DFT results

orthorhombic Ni5 Pd1 Pt2 (space group Cmmm); MACE-MPA-0 (machine-learned potential); volume 12.8 Å³/atom
Y3Si (space group Pnma); r2SCAN meta-GGA; volume 28.1 Å³/atom